First-principles data

SrY3Pd4 (Cm, #8) by r²SCAN => V/N 23.4 Å³/atom
SnGeS2Se2 (Cm) by PET-MAD-S 1.6+D3(BJ) (machine-learned potential) => V/N 22.8 Å³/atom
Ba2PtZn3Ge4 (P-4m2, #115) by r²SCAN => V/N 21.5 Å³/atom
KGe3As3 (Pbam) by r²SCAN => V/N 27.3 Å³/atom
Ag3CuF8 (R-3m, #166) by N12 => V/N 12.5 Å³/atom
Tl3Ga3SeS2Te3 (P1, #1), at 3 GPa by r²SCAN+D3(BJ) => V/N 24.9 Å³/atom
Ni2AlSi2Ge (P21) by HSE => V/N 13.3 Å³/atom
cubic CaZrF6 by r²SCAN-L => V/N 19.3 Å³/atom
La2Te2S (R-3m, #166), -1.5% biaxial strain in the (0001) plane by rev-vdW-DF2 => V/N 34.2 Å³/atom
Cs2CeS2Br2 (I4/mmm, #139) by r²SCAN+rVV10 => V/N 36.5 Å³/atom
BaRhTeO6 (P312, #149) by r²SCAN => V/N 15.3 Å³/atom
NbAuAl (P-6m2, #187) by r²SCAN+rVV10 => V/N 16.7 Å³/atom
Mn3IrSi (P2_13, #198) by r²SCAN => V/N 13.9 Å³/atom
MgLaAgSn2 (I-4m2, #119) by r²SCAN-L => V/N 25.6 Å³/atom
Sc8SnPb3N2 (Amm2, #38) by GGA-PBEsol => V/N 20.2 Å³/atom
Ag2SnTiTe4 (Fmm2, #42) by PET-OMat-S (machine-learned potential) => V/N 34.6 Å³/atom